{"compound": "Ca₂PdPt", "space_group": "Fm-3m", "method": "PET-OMat-S (machine-learned potential)", "volume of the unit cell (16 atoms) [Å³]": 346.5}
{"compound": "VMnGe", "space_group": "P-62m", "method": "DFT (r2SCAN)", "cell volume [Å³]": 127.9, "number of formula units Z": 3}
{"compound": "HfTe3", "space_group": "P21/m", "method": "rev-vdW-DF2", "unit cell volume [Å³]": 230.6, "number of formula units Z": 2}
{"compound": "Pb₃ZrF₁₀", "space_group": "Cmcm", "method": "DFT (r2SCAN)", "cell volume (56 atoms) [Å³]": 808.1}